First-principles data

According to r2SCAN with HSE06 band edges, a substitutional silicon impurity at the arsenic site ($\mathrm{Si_{As}}$) in monoclinic BaAs$_2$O$_6$ in C2/c (site 4e at 0 0.53 0.25) (remark: further charges may be stable) has a zero phonon line (electron capture at charge 0) of 3.53 eV, a relaxation energy (electron capture at charge 0) of 1.76 eV, a mean phonon energy (electron capture at charge 0) of 77 meV, a lower bound on the Huang Rhys factor (electron capture at charge 0) of 22.8, a classical barrier to nonradiative capture (electron capture at charge 0) of 0.44 eV and an emission peak if radiative (electron capture at charge 0) of 1.76 eV.
According to r²SCAN, rhombohedral NaSr$_2$InI$_6$ in R3 has a static dielectric constant of 8.3.